DFT results

* N2TiW (space group P3m1): r2SCAN+D3(BJ) unit cell volume (8 atoms) 94.11 Å³
* InS2Sc (space group R-3m): r²SCAN unit cell volume (hexagonal axes) 271.9 Å³, number of formula units Z 3
* In2ClBr (space group R-3m): MS2 unit cell volume (hexagonal axes) 403.6 Å³, number of formula units Z 3, volume per atom 33.63 Å³
* CdHg2I6 (space group C2/c): r2SCAN+rVV10 unit cell volume 1453 Å³, number of formula units Z 4
* BiCu3S4 (space group Pmn2_1): r²SCAN unit cell volume 322.6 Å³, number of atoms in the cell 16
* Pd13Si2 (space group P-1): MACE-MPA-0 (machine-learned potential) unit cell volume (15 atoms) 226.3 Å³, volume per atom 15.09 Å³
* Ca(BH4)2 (space group P42/m): HSE unit cell volume 205.3 Å³, number of formula units Z 2, volume per atom 9.330 Å³
* Hf2GeN (space group P63/mmc): AM05 unit cell volume (8 atoms) 118.8 Å³
* TaPt3 (space group P21/m): PBE0 unit cell volume (16 atoms) 247.8 Å³, volume per atom 15.49 Å³
* Al4AsPSb2 (space group C2): GGA-PBEsol unit cell volume 402.7 Å³, number of formula units Z 2, volume per atom 25.17 Å³
* As2Ga2InSb (space group Imm2): DFT-LDA unit cell volume 309.7 Å³, number of formula units Z 2, volume per atom 25.81 Å³
* Ta3IrO8 (space group P2/m): DFT-LDA unit cell volume (12 atoms) 134.4 Å³